Q: What does r²SCAN+rVV10 give for CuTi2Se4 in C2/m?
A: The cell volume is 268.9 Å³ and the number of atoms in the cell is 14.

Q: What does r²SCAN+rVV10 give for orthorhombic PaMnSi2 in No. 63?
A: The cell volume (Z = 4) is 269.0 Å³.

Task: estimate the r²SCAN+rVV10 result for tetragonal Fe3Co3Si2 in No. 132.
Answer: cell volume 172.5 Å³ and number of formula units Z 2

Task: estimate the BLYP result for zincblende BN.
Answer: cell volume (Z = 4) 48.47 Å³

Task: estimate the PET-OMat-S+D3(BJ) (machine-learned potential) result for monoclinic C5FeO5 in No. 15.
Answer: cell volume (Z = 4) 693.9 Å³

Q: What does r²SCAN+rVV10 give for monoclinic Cs2RbAcCl6 in No. 12?
A: The cell volume is 778.6 Å³ and the number of formula units Z is 2.

Q: What does r2SCAN give for InThMo2N5 in P4/nmm?
A: The cell volume is 234.7 Å³ and the number of atoms in the cell is 18.

Task: estimate the RPBE+D3 result for gamma-CuBr.
Answer: cell volume (Z = 4) 180.2 Å³

Q: What does PBEsol give for tetragonal BaSr2MgO in No. 123?
A: The cell volume (5 atoms) is 151.5 Å³ and the volume per atom is 30.31 Å³.

Q: What does r2SCAN give for triclinic Li2AlGaSeTe3 in No. 1?
A: The cell volume is 226.3 Å³ and the number of atoms in the cell is 8.

Task: estimate the r2SCAN result for Cs4Rb2MgV2PoO8 in P-3m1.
Answer: cell volume 472.1 Å³ and number of atoms in the cell 18

Q: What does PET-MAD-S 1.6 (machine-learned potential) give for RbLiPtF6 in P-31c?
A: The cell volume is 295.9 Å³, the number of formula units Z is 2 and the volume per atom is 16.44 Å³.

Task: estimate the r2SCAN result for tetragonal Al2BiSb in No. 115.
Answer: cell volume (Z = 1) 123.1 Å³

Q: What does optB88-vdW give for AgCu2Sn in Amm2?
A: The cell volume is 261.9 Å³, the number of atoms in the cell is 16 and the volume per atom is 16.37 Å³.

Task: estimate the HSE06 result for orthorhombic Zr2Zn3In in No. 25.
Answer: cell volume (6 atoms) 110.9 Å³ and volume per atom 18.49 Å³

Q: What does vdW-DF-cx give for tetragonal In2CO in No. 122?
A: The cell volume (16 atoms) is 267.4 Å³ and the volume per atom is 16.71 Å³.